DFT results

Calculations on Ir$_{2}$Ti$_{3}$W (P4/mmm) with r²SCAN yield a formation energy per atom of -0.7 eV per atom.

With r2SCANh, we obtain for Sn2Ge7Si3 (P3m1) (remark: doubtful) a theoretical E$_{g}$^dir of 0.207 eV.

Calculations on Ca$_{16}$F$_{7}$N$_{8}$Se (P$\bar{1}$) with HSE yield a volume per atom of 16 A^3/atom.

With r2SCAN + spin-orbit coupling, we obtain for Mn$_{2}$Ni$_{4}$Zn$_{3}$ (P$\bar{3}$m1) a local orbital moment on Mn with [0.12 0.06 1] as the spin quantisation axis of 0.010 μB and a local orbital moment on Mn with [1 0.50 −0.03] as the spin quantisation axis of 0.010 μB.

With RPA@r2SCAN, we obtain for BrCaPSr (R3m) a formation energy per atom of -1.8 eV per atom.

With r2SCAN+rVV10, we obtain for the (100) surface of NaMg2AlSe4 (I-42m) (15.7 Å film) (remark: doubtful: it includes the strain energy of another functional's geometry) a surface energy γ of 0.8 J/m2.

Calculations on Mg$_{2}$Pd$_{3}$Sn (R$\bar{3}$m) with r²SCAN yield a g(E$_{F}$) of 0.20 per eV per atom.

Calculations on Cd$_{2}$S$_{3}$SeZn$_{2}$ (Pmm2) with GGA-PBEsol (remark: doubtful) yield an orientationally averaged electronic relative permittivity ε$_{r}$,∞ of 6.652, an average κ$_{L}$ at 300 K of 9.094 W/m-K, a lattice thermal conductivity (κ$_{xx}$ + κ$_{yy}$ + κ$_{zz}$)/3 at 300 K with one isotope per element of 9.433 W/m-K and a n$_{avg}$ (long-wavelength limit, mean over directions) of 2.579.